Calculations on VFeNiPt in I-4m2, tetragonal with r2SCAN+SOC yield an orbital magnetic moment of vanadium with spins along c of -0.003 Bohr magnetons and an orbital magnetic moment of platinum with spins along c of 0.063 Bohr magnetons.
With r2SCAN+SOC, we obtain for Na4Bi3VSe8 in R-3m, rhombohedral an orbital moment of Bi with magnetisation in the [0.50 1 0.17] direction of -0.003 Bohr magnetons, an orbital moment of V with magnetisation in the [0.50 1 0.17] direction of -0.037 Bohr magnetons, an orbital moment of Bi with magnetisation in the [0.50 1 −0.69] direction of -0.004 Bohr magnetons and an orbital moment of V with magnetisation in the [0.50 1 −0.69] direction of -0.047 Bohr magnetons.